Task: estimate the r2SCAN + SOC result for B20 PdAl (remark: The undoped crystal's own electrons and holes change the coefficient by 10 μV/K or more up to 10²¹ per cm³ at 300 K, up to 10²¹ at 600 K and up to 10²¹ at 900 K, and the second set's often at heavier doping and lower temperature too. Those values hang on the overlap, and on giving electrons and holes the same relaxation time. HSE06 gives these bands no gap).
Answer: undoped thermopower S at 300 K with relaxation time inversely proportional to the DOS -9 μV/K, undoped thermopower S at 600 K with relaxation time inversely proportional to the DOS -17 μV/K and undoped thermopower S at 900 K with relaxation time inversely proportional to the DOS -27 μV/K

Task: estimate the r2SCAN + SOC result for LT-dimagnesium nickel tetrahydride.
Answer: undoped thermopower S at 900 K with relaxation time inversely proportional to the DOS -897 μV/K

Q: What does r2SCAN + SOC give for Cu2MgSnSe4 in I-42m (remark: The undoped crystal's own electrons and holes change the coefficient by 10 μV/K or more up to 10¹⁸ per cm³ at 300 K, up to 10¹⁹ at 600 K and up to 10²⁰ at 900 K, and the second set's often at heavier doping and lower temperature too. Those values, of which some even have their sign reversed, hang on the gap, and on giving electrons and holes the same relaxation time. r2SCAN usually makes a gap too narrow. HSE06 gives these bands a gap of 0.91 eV)?
A: The undoped thermopower S at 300 K with relaxation time inversely proportional to the DOS is -278 μV/K, the undoped thermopower S at 600 K with relaxation time inversely proportional to the DOS is -128 μV/K and the undoped thermopower S at 900 K with relaxation time inversely proportional to the DOS is -86 μV/K.

Task: estimate the r2SCAN + SOC result for AuSeO3 in P-1, triclinic (remark: The undoped crystal's own electrons and holes change the coefficient by 10 μV/K or more up to 10¹⁸ per cm³ at 900 K, and the second set's often at heavier doping and lower temperature too. Those values hang on the gap, and on giving electrons and holes the same relaxation time. r2SCAN usually makes a gap too narrow. HSE06 gives these bands a gap of 2.17 eV).
Answer: undoped thermopower S at 600 K with relaxation time inversely proportional to the DOS -265 μV/K and undoped thermopower S at 900 K with relaxation time inversely proportional to the DOS -133 μV/K

Task: estimate the r2SCAN + SOC result for Sc2GeSe4 in Fd-3m, cubic (remark: The undoped crystal's own electrons and holes change the coefficient by 10 μV/K or more up to 10¹⁸ per cm³ at 600 K and up to 10¹⁹ at 900 K, and the second set's often at heavier doping and lower temperature too. Those values hang on the gap, and on giving electrons and holes the same relaxation time. r2SCAN usually makes a gap too narrow. HSE06 gives these bands a gap of 1.19 eV).
Answer: undoped thermopower S at 600 K with relaxation time inversely proportional to the DOS 75 μV/K and undoped thermopower S at 900 K with relaxation time inversely proportional to the DOS 189 μV/K

Task: estimate the r2SCAN + SOC result for BaAg2SnS4 in I222, orthorhombic (remark: The undoped crystal's own electrons and holes change the coefficient by 10 μV/K or more up to 10¹⁸ per cm³ at 900 K, and the second set's often at heavier doping and lower temperature too. Those values hang on the gap, and on giving electrons and holes the same relaxation time. r2SCAN usually makes a gap too narrow. HSE06 gives these bands a gap of 1.38 eV).
Answer: undoped thermopower S at 600 K with relaxation time inversely proportional to the DOS -354 μV/K and undoped thermopower S at 900 K with relaxation time inversely proportional to the DOS -232 μV/K

Q: What does r2SCAN + SOC give for WMoS4 in P-6m2 (remark: The undoped crystal's own electrons and holes change the coefficient by 10 μV/K or more up to 10¹⁸ per cm³ at 900 K, and the second set's often at heavier doping and lower temperature too. Those values hang on the gap, and on giving electrons and holes the same relaxation time. r2SCAN usually makes a gap too narrow. HSE06 gives these bands a gap of 1.34 eV)?
A: The undoped thermopower S at 600 K with relaxation time inversely proportional to the DOS is 589 μV/K and the undoped thermopower S at 900 K with relaxation time inversely proportional to the DOS is 428 μV/K.

Q: What does HSE06 + SOC give for SrCaZnP2 in Cmc21, orthorhombic?
A: The undoped thermopower S at 600 K with relaxation time inversely proportional to the DOS is 320 μV/K and the undoped thermopower S at 900 K with relaxation time inversely proportional to the DOS is 95 μV/K.

Task: estimate the HSE06 + SOC result for BaSr3Si2 in Pmc21.
Answer: undoped thermopower S at 300 K with relaxation time inversely proportional to the DOS -642 μV/K, undoped thermopower S at 600 K with relaxation time inversely proportional to the DOS -398 μV/K and undoped thermopower S at 900 K with relaxation time inversely proportional to the DOS -303 μV/K

Task: estimate the r2SCAN + SOC result for Ga3AsTeSe2 in Cm, monoclinic (remark: The undoped crystal's own electrons and holes change the coefficient by 10 μV/K or more up to 10¹⁸ per cm³ at 600 K and up to 10¹⁹ at 900 K, and the second set's often at heavier doping and lower temperature too. Those values, of which some even have their sign reversed, hang on the gap, and on giving electrons and holes the same relaxation time. r2SCAN usually makes a gap too narrow. HSE06 gives these bands a gap of 0.85 eV).
Answer: undoped thermopower S at 300 K with relaxation time inversely proportional to the DOS -704 μV/K, undoped thermopower S at 600 K with relaxation time inversely proportional to the DOS -362 μV/K and undoped thermopower S at 900 K with relaxation time inversely proportional to the DOS -245 μV/K

Q: What does HSE06 + SOC give for Ba2InSbSe5 in Cmc21, orthorhombic?
A: The undoped thermopower S at 900 K with relaxation time inversely proportional to the DOS is -571 μV/K.

Task: estimate the HSE06 + SOC result for RhIn3 in P42/mnm, tetragonal.
Answer: undoped thermopower S at 300 K with relaxation time inversely proportional to the DOS -8 μV/K, undoped thermopower S at 600 K with relaxation time inversely proportional to the DOS -15 μV/K and undoped thermopower S at 900 K with relaxation time inversely proportional to the DOS -18 μV/K

Task: estimate the HSE06 + SOC result for BiAsTeSe2 in R3m, rhombohedral.
Answer: undoped thermopower S at 300 K with relaxation time inversely proportional to the DOS -366 μV/K, undoped thermopower S at 600 K with relaxation time inversely proportional to the DOS -221 μV/K and undoped thermopower S at 900 K with relaxation time inversely proportional to the DOS -154 μV/K

Q: What does HSE06 + SOC give for AgCuInGaTe4 in I-4, tetragonal?
A: The undoped thermopower S at 600 K with relaxation time inversely proportional to the DOS is -756 μV/K and the undoped thermopower S at 900 K with relaxation time inversely proportional to the DOS is -503 μV/K.

Q: What does HSE06 + SOC give for Zn2Si2SbAs3 in C2?
A: The undoped thermopower S at 900 K with relaxation time inversely proportional to the DOS is -507 μV/K.

Task: estimate the r2SCAN + SOC result for MgSb2Se4 in C2/m, monoclinic (remark: The undoped crystal's own electrons and holes change the coefficient by 10 μV/K or more up to 10¹⁸ per cm³ at 900 K, and the second set's often at heavier doping and lower temperature too. Those values hang on the gap, and on giving electrons and holes the same relaxation time. r2SCAN usually makes a gap too narrow. HSE06 gives these bands a gap of 1.21 eV).
Answer: undoped thermopower S at 600 K with relaxation time inversely proportional to the DOS -677 μV/K and undoped thermopower S at 900 K with relaxation time inversely proportional to the DOS -454 μV/K

Task: estimate the r2SCAN + SOC result for MoZn7 in Fm-3m, cubic (remark: The undoped crystal's own electrons and holes change the coefficient by 10 μV/K or more up to 10²¹ per cm³ at 300 K, up to 10²¹ at 600 K and up to 10²¹ at 900 K, and the second set's often at heavier doping and lower temperature too. Those values hang on the overlap, and on giving electrons and holes the same relaxation time. HSE06 gives these bands no gap).
Answer: undoped thermopower S at 300 K with relaxation time inversely proportional to the DOS 9 μV/K, undoped thermopower S at 600 K with relaxation time inversely proportional to the DOS 16 μV/K and undoped thermopower S at 900 K with relaxation time inversely proportional to the DOS 15 μV/K

Q: What does HSE06 + SOC give for silver orthotellurate (Ag6TeO6) in R-3, rhombohedral?
A: The undoped thermopower S at 900 K with relaxation time inversely proportional to the DOS is -659 μV/K.

Task: estimate the HSE06 + SOC result for SrNiC2 in Amm2, orthorhombic.
Answer: undoped thermopower S at 300 K with relaxation time inversely proportional to the DOS 516 μV/K, undoped thermopower S at 600 K with relaxation time inversely proportional to the DOS 247 μV/K and undoped thermopower S at 900 K with relaxation time inversely proportional to the DOS 142 μV/K

Task: estimate the HSE06 + SOC result for ordered Ga0.5Al0.5Te in P-6m2, hexagonal.
Answer: undoped thermopower S at 600 K with relaxation time inversely proportional to the DOS 594 μV/K and undoped thermopower S at 900 K with relaxation time inversely proportional to the DOS 375 μV/K

Q: What does HSE06 + SOC give for barium triselenide (BaSe3) in P-421m, tetragonal?
A: The undoped thermopower S at 900 K with relaxation time inversely proportional to the DOS is -976 μV/K.

Task: estimate the HSE06 + SOC result for Cd2OS in Cm, monoclinic.
Answer: undoped thermopower S at 900 K with relaxation time inversely proportional to the DOS -634 μV/K

Q: What does HSE06 + SOC give for BiAsS3 in Pnma, orthorhombic?
A: The undoped thermopower S at 900 K with relaxation time inversely proportional to the DOS is -663 μV/K.

Task: estimate the r2SCAN + SOC result for YSeS in Immm (remark: The undoped crystal's own electrons and holes change the coefficient by 10 μV/K or more up to 10¹⁸ per cm³ at 600 K and up to 10²⁰ at 900 K, and the second set's often at heavier doping and lower temperature too. Those values, of which some even have their sign reversed, hang on the gap, and on giving electrons and holes the same relaxation time. r2SCAN usually makes a gap too narrow. HSE06 gives these bands a gap of 1.24 eV).
Answer: undoped thermopower S at 600 K with relaxation time inversely proportional to the DOS -519 μV/K and undoped thermopower S at 900 K with relaxation time inversely proportional to the DOS -431 μV/K